CaSbS2Br (C2/m, no. 12) by PET-MAD-S 1.6+D3(BJ) (machine-learned potential) → conventional cell volume 532.0 Å³, number of atoms in the cell 20